Computed values

compound & symmetry & case & method & remark & result \\
\hline
L10 NiCu & P4/mmm & - & r²SCAN + spin-orbit coupling & - & μ₀M_spin 0.20 T \\
Ti$_3$Ta$_3$Ge$_2$ & No. 155 & 1 + 1 superlattice & PET-MAD-S 1.6 (machine-learned potential) & - & bulk modulus B 134 GPa \\
Fe2Ni3Pt & C2/m & - & r²SCAN + spin-orbit coupling & - & μ₀M_spin 1.40 T \\
CuBiOS & No. 129 & - & r²SCAN+rVV10 & - & bulk modulus B 101 GPa \\
PbAgKSe$_2$ & No. 13 & - & BEEF-vdW & - & hole conductivity effective mass (directional harmonic mean) 0.844 m₀ \\
PbInTe$_2$ & No. 123 & - & SCAN & - & calculated VBM–CBM gap 0.00 eV \\
PtFe$_4$ & No. 87 & O$_\text{i}$ center & r²SCAN & with a doubt in its output & binding energy E$_b$ of one inserted O atom 0.86 eV \\
C14H4Cl6N4 & P-1 & - & DFT-LDA & doubtful: it includes the strain energy of another functional's geometry & formation energy per atom -0.07 eV atom⁻¹ \\
SnSSe & Pccm & - & PBEsol+D3(BJ) & - & formation energy per atom -0.28 eV atom⁻¹ \\
Ti$_6$NO & No. 148 & - & GGA-PBEsol & - & formation energy per atom -1.29 eV atom⁻¹ \\
NiPdMgO$_4$ & No. 74 & Pt$_\text{Pd}$ center, 1 in 4 & r²SCAN & - & cell length a 5.887 angstrom; lattice constant b 6.043 angstrom; c lattice constant 8.568 angstrom; average bond length at the dopant site (6 nearest neighbors) 2.023 angstrom; atomic volume change ΔΩ/Ω$_0$ 0.439 % \\
WO2F2 & Cmcm & - & r²SCAN+rVV10 and r²SCAN & - & centre of the most intense infrared absorption band 744 cm⁻¹; IR intensity of the most intense mode 2270 km/mol; sum of infrared (IR) band intensities 4903 km/mol; maximum polar LO phonon wavenumber 1005 cm⁻¹ \\
SrTlBr$_2$Cl & No. 63 & - & r²SCAN+rVV10 & - & mean Tl Bader volume 31.3 Å3; mean Sr Bader volume 19.1 Å3; mean Br Bader volume 40.1 Å3; mean Cl Bader volume 34.9 Å3 \\
AlInGa2S4Se2 & P1 & +0.8% uniaxial strain along [010] & DD-RSH-CAM & - & calculated VBM–CBM gap 2.10 eV \\
Cu$_4$TiHf$_2$Si$_4$ & No. 71 & - & r²SCAN & - & magnitude of the Ti quadrupole coupling constant 9.34 MHz; maximum titanium nuclear quadrupole resonance (NQR) frequency 1.80 MHz; principal EFG component V$_{zz}$ at the Cu site -2.34 ×10²¹ V/m²; η$_Q$(Cu) 0.37; magnitude of the Cu quadrupole coupling constant 12.5 MHz; maximum copper nuclear quadrupole resonance (NQR) frequency 6.36 MHz \\
NiYGe$_2$ & No. 63 & - & r²SCAN & - & magnetization M 0.00 μ_B/atom \\